Simulation summary

* monoclinic Ba₅GeO₄Br₆ (space group C2/c, No. 15): r²SCAN+rVV10 unit cell volume (Z = 4) 1739 Å³
* trigonal Al₂Ga₃BN₆ (space group P3m1, No. 156): PET-OMAD-S (machine-learned potential) volume of the conventional unit cell 122.4 Å³, number of atoms in the cell 12
* orthorhombic ScBN₂ (space group Pmn2₁, No. 31): PBEsol cell volume V (8 atoms) 68.94 Å³
* tetragonal ZrYSb (space group P4/nmm, No. 129): PBEsol conventional cell volume (6 atoms) 147.5 Å³
* hexagonal SrO (space group P6₃/mmc, No. 194): WC cell volume (4 atoms) 66.48 Å³
* V3RhPt4 (space group Amm2): PET-OMat-S (machine-learned potential) cell volume 230.2 Å³, number of atoms in the cell 16, volume per atom 14.39 Å³
* orthorhombic HfBa₂Te₂Se₂ (space group Pbam, No. 55): r²SCAN+rVV10 conventional cell volume (Z = 2) 475.3 Å³
* rock-salt ThC (space group Fm-3m): r2SCAN conventional cell volume 154.3 Å³, number of formula units Z 4, volume per atom 19.29 Å³
* orthorhombic Tc₃CsTe₃ (space group Immm, No. 71): r²SCAN+rVV10 volume of the unit cell 818.7 Å³, number of atoms in the cell 28, volume per atom 29.24 Å³
* tetragonal CaB₃C (space group P4/mbm, No. 127): r2SCAN unit cell volume (Z = 4) 188.8 Å³, volume per atom 9.440 Å³
* monoclinic NbAl₆CuBa₁₆Sb₈S₄₀ (space group Cm, No. 8): HSEsol unit cell volume 3786 Å³, number of formula units Z 2
* monoclinic PaAc₂K₂Te₆ (space group C2/m, No. 12): r²SCAN+rVV10 cell volume (22 atoms) 929.9 Å³